crystal	space group	theory	result
AlFe4Nb	F-43m	r2SCAN	Nb 4d partial density of states at the Fermi level per eV per Nb atom 0.42; Fe 3d partial density of states at the Fermi level per eV per Fe atom 0.48; Al 3p partial density of states at the Fermi level per eV per Al atom 0.26
CoMgP	Pnma	r2SCAN	Co 3d partial density of states at the Fermi level per eV per Co atom 0.78; P 3p partial density of states at the Fermi level per eV per P atom 0.31
Ba3Ga2Pt	C2/c	r2SCAN	Ba 5d partial density of states at the Fermi level per eV per Ba atom 0.46; Pt 5d partial density of states at the Fermi level per eV per Pt atom 0.16; Ga 4s partial density of states at the Fermi level per eV per Ga atom 0.016; Ga 4p partial density of states at the Fermi level per eV per Ga atom 0.40
AuSn	Fm-3m	r2SCAN	Au 5d partial density of states at the Fermi level per eV per Au atom 0.088; Sn 5s partial density of states at the Fermi level per eV per Sn atom 0.069; Sn 5p partial density of states at the Fermi level per eV per Sn atom 0.60
MnNiRh6	P4/mmm	r2SCAN	Mn 3d partial density of states at the Fermi level per eV per Mn atom 0.52; Ni 3d partial density of states at the Fermi level per eV per Ni atom 1.10; Rh 4d partial density of states at the Fermi level per eV per Rh atom 1.23
Au2Cu2Zn7	C2/m	r2SCAN	Cu 3d partial density of states at the Fermi level per eV per Cu atom 0.055; Au 5d partial density of states at the Fermi level per eV per Au atom 0.048; Zn 3d partial density of states at the Fermi level per eV per Zn atom 0.004
MoRhTa4	P4/mmm	r2SCAN	Ta 5d partial density of states at the Fermi level per eV per Ta atom 0.51; Mo 4d partial density of states at the Fermi level per eV per Mo atom 0.31; Rh 4d partial density of states at the Fermi level per eV per Rh atom 0.47
HgCd4Po5	R3m	r2SCAN+rVV10	Hg 5d partial density of states at the Fermi level per eV per Hg atom 0.002; Cd 4d partial density of states at the Fermi level per eV per Cd atom 0.00; Po 6p partial density of states at the Fermi level per eV per Po atom 0.010
Al16Ru7Zr6	Fm-3m	r2SCAN	Zr 4d partial density of states at the Fermi level per eV per Zr atom 1.01; Ru 4d partial density of states at the Fermi level per eV per Ru atom 0.63; Al 3p partial density of states at the Fermi level per eV per Al atom 0.23
Au6In2Mn	P42/mnm	r2SCAN	Mn 3d partial density of states at the Fermi level per eV per Mn atom 0.41; Au 5d partial density of states at the Fermi level per eV per Au atom 0.086; In 5s partial density of states at the Fermi level per eV per In atom 0.12; In 5p partial density of states at the Fermi level per eV per In atom 0.39
Hf2PZr	Cmcm	r2SCAN	Hf 5d partial density of states at the Fermi level per eV per Hf atom 0.73; Zr 4d partial density of states at the Fermi level per eV per Zr atom 0.70; P 3p partial density of states at the Fermi level per eV per P atom 0.053
LaMoP2Ru	I-4m2	r2SCAN	La 5d partial density of states at the Fermi level per eV per La atom 0.49; La 4f partial density of states at the Fermi level per eV per La atom 0.11; Mo 4d partial density of states at the Fermi level per eV per Mo atom 1.26; Ru 4d partial density of states at the Fermi level per eV per Ru atom 0.72; P 3p partial density of states at the Fermi level per eV per P atom 0.19